With OFR2, we obtain for tantalum in Cccm, #66 a mean density of states in a window of roughly ±0.2 eV centred on EF of 0.822 states/eV per atom.
With PBEsol, we obtain for Ru2Mo2Si3Ge in P4mm, #99 an E_form of -0.36 eV per atom.
With PBEsol, we obtain for LuCoH6 in R-3m (+1.5% biaxial strain in the (0001) plane) a strain energy per atom of 2.052 meV atom⁻¹ and an average in-plane stress (σxx + σyy)/2 (tensile > 0) of 3.194 GPa.
With PBEsol, we obtain for the point defect C_{i}^× in Y8Si3Te4Se in R-3m, #166 (cell size N_atoms = 32) a mean density of states in a window of roughly ±0.4 eV centred on EF of 0.304 states/eV per atom.
Calculations on Li3ErSb2 in P-3m1, #164 with r2SCAN yield an interband transition threshold of 1.20 eV, a percentage of solar radiation absorbed by an opaque slab of 60 %, a visible light transmission (VLT) through a 10 nm film of 30 %, a width of the hyperbolic region of 0.00 eV and an average interband dielectric loss factor ε″ over the 800–2500 nm band of 1.6.
Calculations on SrZn4Ge3 in P4/mmm, #123 with PBEsol yield a C33 of 100.2 GPa, a C44 of 28.15 GPa and an isotropic Poisson ratio (VRH) of 0.344.
With r2SCAN+rVV10, we obtain for the PrYbSe3 (021) surface in Cmcm, #63 (terminated by a half layer of Yb, with Se beneath) (remark: 4f moments left out) a local magnetic moment of the topmost Yb atoms of 0.54 Bohr magnetons.
With r2SCAN+rVV10, we obtain for indium monoselenide in C2/m, #12 an exfoliation energy per unit area of 19.7 meV/Å^2, an E_exfol/atom of 113 meV atom⁻¹, a monolayer E_vac − E_VBM of 5.68 eV and an electron affinity of the monolayer of 3.61 eV.
Calculations on wurtzite beryllium telluride in P63mc, #186 with GFN1-xTB (tight binding) yield a lowest ω_opt(Γ) (< 0 if imaginary) of 87.79 cm-1.
Calculations on La3Pd4Si2 in C2/m, #12 with r2SCAN yield an average QTAIM atomic volume of La of 22.4 Å3, an average QTAIM atomic volume of Pd of 23.6 Å3 and an average QTAIM atomic volume of Si of 18.2 Å3.
Calculations on Zn2TeSe in R3m, #160 with r2SCAN+rVV10 and r2SCAN yield an αe of 0.314, an electron-polaron binding energy Eb of 8.8 meV, an electron polaron mass of 0.14 mₑ, a hole Fröhlich parameter αh of 0.600, an Eb (hole polaron) of 17 meV and a polaronic hole mass of 0.51 mₑ.
With r2SCAN, we obtain for Hf2ON2 in P1, #1 a ΔE_hull of 6 meV atom⁻¹, an atomization energy per atom of 7.49 eV per atom, a ρ of 10.49 g/cm^3 and a formation enthalpy with spin-orbit coupling of -2.460 eV per atom.
With r2SCAN+rVV10, we obtain for MgGa2Te4 in R-3m, #166 (at T = 600 K) a percentage ratio of third-order to harmonic forces under classical thermal sampling of 29, a percentage contribution of four-phonon processes to the scattering of heat-carrying phonons of 25 and a coherences' conductivity κC as a percentage of total lattice thermal conductivity of 4.
Calculations on Bi3O5 in C2/m with r2SCAN yield an imaginary dielectric function ε2 (interband only) at 0.5 eV of 0.00, an imaginary dielectric function ε2 (interband only) at 0.75 eV of 0.00, an imaginary dielectric function ε2 (interband only) at 1 eV of 0.00, an imaginary dielectric function ε2 (interband only) at 1.25 eV of 0.05, an imaginary dielectric function ε2 (interband only) at 1.5 eV of 0.56 and an imaginary dielectric function ε2 (interband only) at 2 eV of 0.75.
With r2SCAN+rVV10 with HSE06 band edges, we obtain for Pbcn W2C(010) on Pna21 BeSiN2(010) (remark: this method failed a lab check: a barrier's change between two metals on one substrate) a Schottky barrier to the conduction band of 2.97 eV and a Schottky barrier to the valence band of 3.53 eV.
Calculations on Na2USiO6 in I41/acd, #142 with r2SCAN shifted to the HSE06 gap yield a direct absorption onset at α = 1 μm⁻¹ of 4.45 eV, a theoretical optical absorption onset relative to Eg of 0.38 eV, a direct absorption onset at α = 10 μm⁻¹ of 4.80 eV, a direct optical absorption coefficient α at λ = 589 nm of 0.00 per μm and a maximum theoretical PV efficiency for a 0.5-micrometer-thick absorber (direct absorption only) of 0.0 %.
Calculations on scandium selenite in P63/m, #176 with DD-RSH-CAM with spin-orbit coupling yield a theoretical smallest vertical gap relative to the band gap Eg, both from DD-RSH-CAM of 0.09 eV.
Calculations on the O 1s XPS peak of CaMn3V4O12 in C2/m, #12 (reference: IrO2, in space group 136) with r2SCAN yield a binding energy below the Fermi energy of 529.64 eV, a ΔBE of -0.36 eV, an initial-state shift of -0.72 eV and a final-state contribution to the core-level shift of 0.36 eV.
With r2SCAN, we obtain for RhBO3 in R-3c, #167 a VB1–VB2 splitting of 0.00 eV.
Calculations on A15 V3Ge in Pm-3n with r2SCAN yield an elongation ratio of the Wulff shape of 1, an equilibrium morphology flatness of 1, an area-averaged γ of the equilibrium crystal shape (ECS) of 2.26 J/m^2, a nanoparticle formation energy (size 5 nm) of -0.155 eV per atom and an equilibrium morphology sphericity of 0.98.
Calculations on ZrPt2O6 in P-31m, #162 with BLYP yield a theoretical VBM–CBM gap of 1.38 eV.
Calculations on MnNi6Pt12 in R-3, #148 with r2SCAN yield an E_form of -0.16 eV per atom.
Calculations on CaAuAs in P-6m2, #187 (uniaxial strain ∥ [1-100]: +4.5%, transverse dimensions constant) with r2SCAN+D3(BJ)-ATM+SOC yield a theoretical VBM–CBM gap of 0.00 eV.
Calculations on Al2TiCl8 in C2/c with r2SCAN+U+rVV10 yield a Cl a-axis RMS displacement at 298 K of 0.174 angstrom, an rms displacement u_rms of Cl along [010] at T = 298 K of 0.183 angstrom and a root-mean-square displacement of chlorine along the c axis at 298 K of 0.156 angstrom.